Computed values

tetragonal Co2Mn4SiGe (P-4m2) was studied in GGA-PBEsol, where its conventional cell volume equals 87.75 Å³ and its number of formula units Z equals 1.
Within GGA-PBEsol, orthorhombic Si4Ge3Sn (Pmm2) is found to have a unit cell volume of 184.5 Å³ and a number of formula units Z of 1.
orthorhombic NiPdSi2 (Pmc2_1) was studied in GGA-PBE, where its volume of the unit cell (Z = 2) equals 109.0 Å³.
GeS2 (P42/nmc) was studied in LDA, where its volume of the conventional unit cell equals 124.5 Å³, its number of atoms in the cell equals 6 and its volume per atom equals 20.75 Å³.